Computed values

Compound; Symmetry; Theory; Remark; Result
Li2MnZrO4; I-4m2; r2SCAN+U; -; "unit cell volume 167.4 Å³; number of formula units Z 2"
PbO (lead(II) oxide); P4/nmm; LDA; -; "conventional cell volume 75.20 Å³; number of formula units Z 2"
Al4P3N; P-43m; PBE+D3; -; "unit-cell volume 139.4 Å³; number of formula units Z 1"
Ta2W3VC6; Cm; PBEsol; -; unit cell volume (Z = 2) 250.6 Å³
Hf3InC; Pm-3m; r2SCAN; -; unit cell volume (Z = 1) 91.10 Å³
InAlGa2As4; Cm; r2SCAN; -; "unit cell volume 386.0 Å³; number of atoms in the cell 16"
In4AlP3SbAs; Pm; LDA; -; unit cell volume (20 atoms) 520.3 Å³
Zr4ZnC2Bi; P-6m2; PBEsol; -; "unit-cell volume 139.4 Å³; number of formula units Z 1; volume per atom 17.43 Å³"
Ta3Hf4; I4/mmm; MACE-MPA-0 (machine-learned potential); -; "cell volume V 287.1 Å³; number of formula units Z 2"
KVTe2; C2/m; r2SCAN+rVV10; -; "unit-cell volume 232.2 Å³; number of formula units Z 2; volume per atom 29.02 Å³"
HfZrB2; R3m; r2SCAN; -; "unit-cell volume (hexagonal axes) 162.6 Å³; number of formula units Z 3"
Fe3AlInSi3; P-1; r2SCAN; -; "unit cell volume (Z = 2) 204.9 Å³; volume per atom 12.80 Å³"
Ag2HgGeS3Se; Cm; PET-OMat-S (machine-learned potential); -; "unit cell volume (Z = 2) 394.4 Å³; volume per atom 24.65 Å³"
Ba2AcBiO6; Fm-3m; HSE06; -; unit-cell volume (Z = 4) 715.6 Å³
BeHgS2; Pmn21; PET-MAD-S 1.6 (machine-learned potential); -; unit cell volume (Z = 2) 154.0 Å³
MgZn5TeSSe4; Cm; r2SCAN; -; unit-cell volume (24 atoms) 569.4 Å³
Cd3SnS2TeSe; Pmm2; PBEsol; -; "cell volume (Z = 1) 184.5 Å³; volume per atom 23.06 Å³"
Cs2CdGe3S8; P212121; r2SCAN; -; "unit cell volume 1676 Å³; number of formula units Z 4"
Ca2Mg3AgAs4; P-3m1; r2SCAN; -; volume of the conventional unit cell (Z = 2) 460.6 Å³
InSb (indium antimonide); P4/mmm; PBE; -; unit cell volume (2 atoms) 56.28 Å³
WMoSe4; P-6m2; r2SCAN; -; "unit cell volume (6 atoms) 143.9 Å³; volume per atom 23.99 Å³"
SrHgPb; P63mc; LDA; -; "unit-cell volume 168.7 Å³; number of formula units Z 2"
LiBa3BiTe2; Cmce; r2SCAN+rVV10; -; "cell volume V 2169 Å³; number of atoms in the cell 56; volume per atom 38.73 Å³"
In2Se2S; Cm; rVV10; -; volume of the conventional unit cell (Z = 4) 545.1 Å³
BaTiP2; R-3m; OFR2; -; "unit-cell volume (hexagonal axes) 266.4 Å³; number of formula units Z 3"
RbSb4F13; I4/m; HSE06+D3; -; "cell volume V 594.7 Å³; number of atoms in the cell 36"
LaNiCu; Pmma; r2SCAN; -; "unit cell volume 119.3 Å³; number of atoms in the cell 6"
Y3N2S; P-3m1; r2SCAN; -; cell volume V (12 atoms) 200.0 Å³
Li3MnPt4Sn4; P-43m; r2SCAN+rVV10; not the ground state; unit cell volume (Z = 1) 233.1 Å³
NbRu; P4/mmm; PBEsol; -; unit cell volume (2 atoms) 30.89 Å³
KSnN; P63mc; vdW-DF-cx; -; unit cell volume (Z = 2) 121.8 Å³
CaNi3B2; P6422; r2SCAN; -; cell volume (18 atoms) 193.1 Å³